First-principles data

## rubidium cobalt niobium sulfide RbCoNbS<sub>3</sub> (No. 11)
r²SCAN results
E<sub>hull</sub>: 30 meV atom⁻¹
cohesive energy: 4.60 eV per atom
DOS at the Fermi level: 0.08 per eV per atom
bare linear specific-heat coefficient γ<sub>b</sub>: 1.14 mJ/(mol K²)
density: 4.25 g/cm³

## Ag-Ga-Al compound Ag<sub>4</sub>GaAl<sub>2</sub> (No. 156)
r²SCAN results
E<sub>hull</sub>: 41 meV atom⁻¹
cohesive energy: 3.08 eV per atom
DOS at the Fermi level: 0.27 per eV per atom
bare linear specific-heat coefficient γ<sub>b</sub>: 4.48 mJ/(mol K²)
density: 7.90 g/cm³

## Mn-Rh compound Mn<sub>2</sub>Rh (No. 62)
r²SCAN results
E<sub>hull</sub>: 0.0 meV atom⁻¹
cohesive energy: 4.35 eV per atom
DOS at the Fermi level: 0.39 per eV per atom
bare linear specific-heat coefficient γ<sub>b</sub>: 2.76 mJ/(mol K²)
density: 8.41 g/cm³

## La2WO5(O2) (P3)
PET-MAD, harmonic, on a structure that the potential relaxed and DFT didn't results
ω<sub>upper</sub>/ω<sub>lower</sub> of the lowest phonon gap (MLIP, 1 if none): 1.13
MLIP zero-point energy E<sub>ZPE</sub>: 63.1 meV atom⁻¹
vibrational entropy at 298 K from a machine-learning potential: 223 J/(mol K)

## lithium protactinium neptunium telluride Li<sub>4</sub>PaNp<sub>3</sub>Te<sub>8</sub> (No. 166)
r2SCAN+rVV10 results
cohesive energy: 4.23 eV per atom
DOS at the Fermi level: 0.22 per eV per atom
bare linear specific-heat coefficient γ<sub>b</sub>: 8.3 mJ/(mol K²)
density: 7.02 g/cm³

## Ca-Ag-Al compound Ca<sub>12</sub>Ag<sub>6</sub>Al (No. 204)
r²SCAN results
E<sub>hull</sub>: 52 meV atom⁻¹
cohesive energy: 2.61 eV per atom
DOS at the Fermi level: 0.75 per eV per atom
bare linear specific-heat coefficient γ<sub>b</sub>: 33.6 mJ/(mol K²)
density: 3.32 g/cm³

## La3Ni13B2 (P6/mmm)
r²SCAN results
E<sub>hull</sub>: 5 meV atom⁻¹
cohesive energy: 5.03 eV per atom
DOS at the Fermi level: 0.47 per eV per atom
bare linear specific-heat coefficient γ<sub>b</sub>: 20.0 mJ/(mol K²)
density: 8.36 g/cm³

## Ta2CoAl3 (R-3m), at 10 GPa
PBEsol+DMFT results
coefficient of the T-linear term in the electronic heat capacity: 12.252 mJ/(mol K²)

## non-crystalline Te<sub>31</sub>Ge<sub>29</sub>Si<sub>24</sub>Sb<sub>16</sub>
r2SCAN+rVV10 results
remark: a learned potential made the glass
vibrational entropy (300 K): 4.65 k_B per atom
vibrational zero-point energy: 30.8 meV atom⁻¹

## C<sub>16</sub>H<sub>22</sub>Fe<sub>3</sub>N<sub>2</sub>O<sub>20</sub>P<sub>4</sub> (No. 2)
r2SCAN+rVV10 results
E<sub>hull</sub>: 190 meV atom⁻¹
cohesive energy: 4.91 eV per atom
DOS at the Fermi level: 0.15 per eV per atom
bare linear specific-heat coefficient γ<sub>b</sub>: 23.4 mJ/(mol K²)
density: 2.18 g/cm³

## Sr-Pd-Al compound Sr<sub>2</sub>Pd<sub>2</sub>Al (No. 43)
r²SCAN results
vibrational entropy at 50 K: 32.0 J/(mol K)
vibrational entropy at 100 K: 86.0 J/(mol K)
vibrational entropy at 200 K: 160.0 J/(mol K)
vibrational entropy at 298 K: 207.5 J/(mol K)
vibrational entropy at 600 K: 293.0 J/(mol K)
vibrational entropy at 1000 K: 356.0 J/(mol K)

## Mg2NiF6 (P42/mnm)
r2SCAN+U results
vibrational entropy at 50 K: 6.3 J/(mol K)
vibrational entropy at 100 K: 35.1 J/(mol K)
vibrational entropy at 200 K: 110.7 J/(mol K)
vibrational entropy at 298 K: 177.3 J/(mol K)
vibrational entropy at 600 K: 316.8 J/(mol K)
vibrational entropy at 1000 K: 428.4 J/(mol K)

## non-crystalline Se<sub>48</sub>Te<sub>27</sub>As<sub>14</sub>Ge<sub>11</sub>
r2SCAN+rVV10 results
remark: a learned potential made the glass
vibrational entropy (300 K): 5.35 k_B per atom
vibrational zero-point energy: 24.0 meV atom⁻¹

## Fe-Zn-Al compound Fe<sub>4</sub>ZnAl (No. 63)
r²SCAN results
E<sub>hull</sub>: 36 meV atom⁻¹
cohesive energy: 4.05 eV per atom
DOS at the Fermi level: 0.43 per eV per atom
bare linear specific-heat coefficient γ<sub>b</sub>: 6.00 mJ/(mol K²)
density: 7.09 g/cm³

## BaLaSbO5 (P21/c)
PET-OMat, harmonic, on a structure that the potential relaxed and DFT didn't results
ω<sub>upper</sub>/ω<sub>lower</sub> of the lowest phonon gap (MLIP, 1 if none): 1.08
MLIP zero-point energy E<sub>ZPE</sub>: 54.0 meV atom⁻¹
vibrational entropy at 298 K from a machine-learning potential: 200.8 J/(mol K)

## Au-Cu-In compound Au<sub>2</sub>CuIn (No. 59)
r²SCAN results
E<sub>hull</sub>: 50 meV atom⁻¹
cohesive energy: 3.40 eV per atom
DOS at the Fermi level: 0.33 per eV per atom
bare linear specific-heat coefficient γ<sub>b</sub>: 3.08 mJ/(mol K²)
density: 14.01 g/cm³
formation enthalpy with spin-orbit coupling: -0.124 eV per atom

## yttrium bismuth telluride Y<sub>5</sub>BiTe<sub>5</sub> (No. 12)
r2SCAN+rVV10 results
E<sub>hull</sub>: 8 meV atom⁻¹
cohesive energy: 4.91 eV per atom
DOS at the Fermi level: 0.33 per eV per atom
bare linear specific-heat coefficient γ<sub>b</sub>: 8.6 mJ/(mol K²)
density: 6.16 g/cm³
formation enthalpy with spin-orbit coupling: -1.557 eV per atom

## hafnium zirconium gallium antimonide Hf<sub>3</sub>Zr<sub>3</sub>GaSb<sub>2</sub> (No. 189)
r²SCAN results
E<sub>hull</sub>: 0.0 meV atom⁻¹
cohesive energy: 5.60 eV per atom
DOS at the Fermi level: 0.30 per eV per atom
bare linear specific-heat coefficient γ<sub>b</sub>: 6.48 mJ/(mol K²)
density: 9.62 g/cm³
formation enthalpy with spin-orbit coupling: -0.700 eV per atom

## Nb5WMn4 (P4/mmm), (110) surface, 4.3 Å film
PBEsol+DMFT results
coefficient of the T-linear term in the electronic heat capacity: 39.44 mJ/(mol K²)

## lanthanum gallium silicide LaGaSi (No. 51)
r²SCAN results
E<sub>hull</sub>: 13 meV atom⁻¹
cohesive energy: 4.61 eV per atom
DOS at the Fermi level: 0.24 per eV per atom
bare linear specific-heat coefficient γ<sub>b</sub>: 1.71 mJ/(mol K²)
density: 5.81 g/cm³

## ScMgPt4Ga2 (P4/mmm)
r²SCAN results
E<sub>hull</sub>: 74 meV atom⁻¹
cohesive energy: 5.17 eV per atom
DOS at the Fermi level: 0.28 per eV per atom
bare linear specific-heat coefficient γ<sub>b</sub>: 5.20 mJ/(mol K²)
density: 13.19 g/cm³
formation enthalpy with spin-orbit coupling: -0.866 eV per atom

## Sc3MgGa2 (P-3m1)
r²SCAN results
E<sub>hull</sub>: 64 meV atom⁻¹
cohesive energy: 3.72 eV per atom
DOS at the Fermi level: 0.57 per eV per atom
bare linear specific-heat coefficient γ<sub>b</sub>: 8.10 mJ/(mol K²)
density: 4.20 g/cm³

## RuAl3 (Pm-3n)
PBEsol+DMFT results
coefficient of the T-linear term in the electronic heat capacity: 3.576 mJ/(mol K²)

## Cu<sub>3</sub>GeO<sub>4</sub> (No. 31)
r²SCAN results
E<sub>hull</sub>: 117 meV atom⁻¹
cohesive energy: 4.32 eV per atom
DOS at the Fermi level: 0.44 per eV per atom
bare linear specific-heat coefficient γ<sub>b</sub>: 8.24 mJ/(mol K²)
density: 5.90 g/cm³

## La-Ni-Zn compound LaNi<sub>4</sub>Zn<sub>8</sub> (No. 139)
r²SCAN results
E<sub>hull</sub>: 42 meV atom⁻¹
cohesive energy: 2.91 eV per atom
DOS at the Fermi level: 0.61 per eV per atom
bare linear specific-heat coefficient γ<sub>b</sub>: 18.7 mJ/(mol K²)
density: 8.04 g/cm³

## PtRuCuAl (P42/mmc), on the lattice of PtAgCuAl
PBEsol+DMFT results
coefficient of the T-linear term in the electronic heat capacity: 18.396 mJ/(mol K²)

## alpha-Ti<sub>3</sub>AlC<sub>2</sub>
r²SCAN results
electron–phonon coupling constant λ: 0.19
proportion of the total e-ph coupling strength λ carried by the three lowest-lying branches: 14 %
superconducting transition temperature: 0.00 K
anisotropic T<sub>c</sub>: 0.00 K
phonon-enhanced Sommerfeld coefficient: 5.1 mJ/(K² mol of formula units)
N_↑(E<sub>F</sub>) + N_↓(E<sub>F</sub>): 0.30 per eV per atom
experimental value: Sommerfeld coefficient 4.5 mJ/(mol K²) (MAX phase, low-temperature heat capacity)

## Rb-In-Sn compound RbIn<sub>2</sub>Sn<sub>2</sub> (No. 139)
a learned potential, harmonic, at constant volume, without any electrons' part, on a structure that the potential relaxed and DFT didn't results
harmonic vibrational heat capacity at T = 298 K using a machine-learning force field (MLFF): 122.5 J/(mol K)

## W-Ru-Al compound WRu<sub>2</sub>Al<sub>6</sub> (No. 69)
PBEsol+DMFT results
coefficient of the T-linear term in the electronic heat capacity: 14.427 mJ/(mol K²)

## LiZnPO<sub>4</sub>·H<sub>2</sub>O (No. 33)
r²SCAN results
vibrational entropy at 50 K: 14 J/(mol K)
vibrational entropy at 100 K: 46 J/(mol K)
vibrational entropy at 200 K: 108 J/(mol K)
vibrational entropy at 298 K: 163 J/(mol K)
vibrational entropy at 600 K: 288 J/(mol K)
vibrational entropy at 1000 K: 396 J/(mol K)

## Ag2Au3Sn2 (C2/m)
r²SCAN results
E<sub>hull</sub>: 88 meV atom⁻¹
cohesive energy: 3.23 eV per atom
DOS at the Fermi level: 0.33 per eV per atom
bare linear specific-heat coefficient γ<sub>b</sub>: 5.39 mJ/(mol K²)
density: 12.24 g/cm³
formation enthalpy with spin-orbit coupling: -0.012 eV per atom

## Ca4SnS5 (I4)
r²SCAN results
vibrational entropy at 50 K: 24 J/(mol K)
vibrational entropy at 100 K: 93 J/(mol K)
vibrational entropy at 200 K: 222 J/(mol K)
vibrational entropy at 298 K: 311 J/(mol K)
vibrational entropy at 600 K: 479 J/(mol K)
vibrational entropy at 1000 K: 605 J/(mol K)